DFT-r2SCAN gives BaMgCu2P2 in P-3m1 ((11-20) in-plane biaxial strain of +1%) a strain normal to the (11-20) plane of -0.525 %.